| Crystal | Symmetry | System | Functional | Remark | Result | measured |
|---|---|---|---|---|---|---|
| Cu2HgO4 | I41/a | - | r2SCAN | - | mean phonon frequency (Cu) 278 cm-1; mean phonon frequency (Hg) 87 cm-1; mean phonon frequency (O) 441 cm-1 | - |
| Y(0001) on MoN(10−10) (δ-MoN structure) | - | - | r2SCAN+rVV10 | this method failed its lab check | work of separation 3.33 J/m²; work of adhesion (at most twice the metal's surface energy) 2.42 J/m²; contact angle 0 degrees | - |
| hafnium carbodiimide | No. 60 | - | evGW0 | - | computed band gap 4.93 eV | - |
| Pb2SeS | No. 166 | temperature: 300 | r2SCAN+rVV10 | - | lattice thermal conductivity along c at 300 K by the Boltzmann equation in r2SCAN 1.41 W/(m K) | - |
| Zn2Sn2SbAs3 | No. 5 | - | HSE06+SOC | - | undoped conductivity over relaxation time (third, 300 K) 6.2e-05 ×10¹⁸ per Ω m s; undoped conductivity over relaxation time (third, 600 K) 0.018 ×10¹⁸ per Ω m s; undoped conductivity over relaxation time (third, 900 K) 0.15 ×10¹⁸ per Ω m s | - |
| CdZn3Se4 | No. 156 | - | r2SCAN | - | lowest optical phonon at the zone centre (negative if imaginary) 34.04 cm⁻¹; mean lattice thermal conductivity at 300 K 6.749 W/(m K); lattice thermal conductivity across the c axis at 300 K 7.582 W/(m K); lattice thermal conductivity along the c axis at 300 K 5.084 W/(m K); mean lattice thermal conductivity at 300 K with a single isotope of each element 6.980 W/(m K) | - |
| Ti4NbNi3Ge4 | No. 6 | copper on the nickel site (3-fold site), 1 out of 6 | PBEsol | - | density of states within about 0.4 eV of the Fermi level 0.679 states/eV per atom | - |
| Mg3Ta6O11 | No. 164 | temp. 600 K | r2SCAN | - | lattice thermal conductivity within one 100 nm grain (a) 5.0 W/(m K); lattice thermal conductivity within one 100 nm grain (b) 5.0 W/(m K); lattice thermal conductivity within one 100 nm grain (c) 2.9 W/(m K) | - |
| TiFe6Ge6 | No. 71 | in the MnFe6Ge6 lattice | r2SCAN | - | mean distance to the nearest neighbour 2.508 Å; mean distance from the Ti site to its 20 nearest neighbours 3.069 Å | - |
| La2RhRuO8 | No. 2 | 99Ru Mössbauer resonance | r2SCAN | - | isomer shift against Ru metal (Ru) 0.09 mm/s; quadrupole coupling (Ru) 1.07 mm/s; field gradient Vzz (Ru) 13.8 ×10²¹ V/m²; field gradient's asymmetry (Ru) 0.79 | - |
| C31H16BF13N2 | No. 1 | - | r2SCAN+rVV10 shifted to the HSE06 gap | - | onset of direct absorption at 10 per μm 2.07 eV; efficiency of an ideal solar cell 0.5 μm thick by direct absorption 11.6 % | - |
| SnCd2Te3 | No. 40 | - | PET-OMat-S (machine-learned potential) | - | lowest optical phonon at the zone centre (negative if imaginary) 19.54 cm⁻¹ | - |
| barium-I | - | (001) in-plane biaxial strain of +3%, no out-of-plane cell relaxation | PBEsol | - | phonon-limited resistivity at 300 K 31.9 μΩ cm | unstrained Ba (Im-3m): resistivity 36 μΩ cm (293 K) |
| Os2Sb2TeS | No. 2 | -3.6% strain along [010], no Poisson relaxation | PBEsol | doubtful | electron effective mass 0.50 electron masses | - |
| K3OI | Pm-3m | - | r2SCAN+rVV10 shifted to the HSE06 gap | - | direct absorption at 589 nm 0.00 per μm; efficiency of an ideal solar cell 0.5 μm thick by direct absorption 12.8 % | - |
| Ca3Ir2Au | No. 123 | - | MACE-MPA-0 (machine-learned potential) | without LO-TO splitting | highest zone-center phonon 195 cm⁻¹ | - |
| LiLuW2O8 | No. 13 | - | HSE06 | - | computed least direct gap 5.24 eV; computed band gap with spin-orbit coupling 5.10 eV; computed least direct gap with spin-orbit coupling 5.22 eV | - |
| Li2Ca3Cl8 | No. 64 | - | r2SCAN+rVV10 shifted to the HSE06 gap | - | refractive index at 589 nm (along a) 1.67; refractive index at 589 nm (along b) 1.65; refractive index at 589 nm (along c) 1.66 | - |
| ScPSe2S2 | No. 2 | - | r2SCAN+rVV10 | - | electron mass (at 11° from [110]) 0.64 m_e; electron mass (at 18° from [1−10]) 0.80 m_e; electron mass (at 21° from the normal to the ab plane) 4.0 m_e | - |
| Ba2Yb(BO3)2Cl | P21/m | at 300 K | r2SCAN | - | frequency below which heat is carried (50%) 44 cm-1; frequency below which heat is carried (90%) 141 cm-1 | - |
| BaCuAmSe3 | No. 63 | - | r2SCAN+rVV10 | - | volume 26.2 Å³ per atom | - |
| indium monosulfide | No. 160 | - | r2SCAN | - | electrons per atom (filled shells, In 5s) 1.3; band centre from the valence band top (filled shells, In 5s) -4.20 eV; electrons per atom (filled shells, In 5p) 1.3; electrons per atom (filled shells, S 3p) 4.6; band centre from the valence band top (filled shells, S 3p) -2.94 eV | - |
| Co2Fe0.75Ta0.25Ga | No. 225 | statistically disordered mixed crystal | r2SCAN | - | mean sizes of spin moments in atomic spheres (Co) 1.22 μB; mean sizes of spin moments in atomic spheres (Fe) 3.00 μB; mean sizes of spin moments in atomic spheres (Ta) 0.17 μB | - |
| magnesium telluromolybdate | No. 18 | vacant molybdenum site, under the most favorable growth conditions for the defect | r2SCAN+rVV10 with HSE06 band edges | - | formation energy with Fermi level at valence band top (charge -6) 19.62 eV | - |